Heusler Ni2MnSn by DFT (PBE) → total magnetic moment 3.95 μB per formula unit
CoNi2Ir (P4/mmm) by rMGGAC (remark: another spin order may be lower) → total magnetic moment 4.76 μB per formula unit
LaIrSiO (P4/nmm) by r2SCAN meta-GGA → total spin moment 0.00 μB per formula unit
NbNi4Bi (P4/nmm) by r2SCAN meta-GGA → net magnetic moment 0.00 μB/formula unit
RbLuHfO4 (P2/c) by HSE06 hybrid DFT → magnetic moment per formula unit 0.00 μB
Sb2Ni4O9 (P21) by PBE+U → net moment per formula unit 0.34 μB
K3SbTe3 (P213) by r2SCAN+rVV10 → total magnetic moment 0.00 μB per formula unit
Cs4TeS5 (Pmc21) by r2SCAN+rVV10 → net magnetic moment 0.00 μB/formula unit
Ba2Gd2O5 (P4mm) by r2SCAN meta-GGA → total magnetic moment 0.00 μB/formula unit
Ba3VCr2O9 (P63/mmc) by PBE+U (remark: another spin order may be lower) → net moment per formula unit 5.00 μB
NaTmS2 (R-3m) by HSE06 hybrid DFT (remark: other calculations of this phase find no net moment) → magnetic moment 2.0 μB per formula unit
TlAlO2 (R-3c) by r2SCAN meta-GGA → magnetic moment 0.00 μB/formula unit
BaCeO3 (Pm-3m) by r2SCAN+rVV10 → magnetic moment 0.00 μB/formula unit
KCO3 (C2/c) by DFT (PBEsol) → net magnetic moment 0.00 μB per formula unit
Zr2FePt3 (R-3m) by DFT (PBE) (remark: another spin order may be lower) → magnetic moment 2.06 μB per formula unit
SbO2H5Cl6 (C2/c) by r2SCAN+D4 → magnetic moment 0.00 μB/formula unit
LiTlCdO3 (Pmn21) by r2SCAN meta-GGA → net moment 0.00 μB/formula unit
NaNi(SO4)F (C2/c) by r2SCAN+U → total magnetic moment 0.00 μB/formula unit
Zr2TaRe3 (R-3m) by r2SCAN meta-GGA → total magnetic moment 0.00 μB per formula unit
AlTa4Se8 (F-43m) by r2SCAN+rVV10 → net moment m per formula unit 0.00 Bohr magnetons
MnPtCo2 (P4/mmm) by rMS-RPBEl → total magnetic moment per formula unit 6.96 μB
Mg2CoZn2Cd (C2/m) by r2SCAN+rVV10 (remark: another spin order may be lower) → total spin moment 1.32 μB/formula unit
WGa (P4/nmm) by r2SCAN meta-GGA → net magnetic moment 0.00 μB/formula unit
Sc2MgRu (Fm-3m) by r2SCAN meta-GGA → net magnetic moment 0.00 μB/formula unit